Computed values

With DFT-r2SCAN, we obtain for Ca2RhGe2 in P4/mbm a real relative permittivity (n² − k²) at 633 nm of 6.3 and an ε″(633 nm) of 20.

Calculations on Zr8Sn2Sb in C2/m with DFT-r2SCAN yield a real relative permittivity (n² − k²) at 633 nm of -0.88 and an ε″(633 nm) of 23.